DFT (r2SCAN) run on (110)-oriented ZrAu2 surface (I4/mmm) finished: work function = 4.4 eV
RPBE run on (0001)-oriented silver arsenide surface (P63/mmc), 7.2 Å thin film finished: work function = 4.5 eV